Crystal & Space group & System & Functional & Remark & Result \\
\hline
Ca3Se2Te & P-3m1 & at 1 GPa & r2SCAN & - & lowest optical phonon at the zone centre (negative if imaginary) 85.67 cm⁻¹; mean lattice thermal conductivity at 300 K 7.664 W/(m K); lattice thermal conductivity across the c axis at 300 K 7.627 W/(m K); lattice thermal conductivity along the c axis at 300 K 7.738 W/(m K); mean lattice thermal conductivity at 300 K with a single isotope of each element 8.075 W/(m K) \\
GaSe on GeH & - & - & r²SCAN+rVV10 with HSE06 band edges & this method failed a lab check: barrier for holes & hole barrier from the lower sheet into the upper 1.22 eV \\